monoclinic SrGa$_{4}$O$_{7}$ (space group C2/c), N$_{\mathrm{i}}$ defect
functional: DFT-r2SCAN
change in total magnetization of the cell upon insertion of one N atom: 1 μB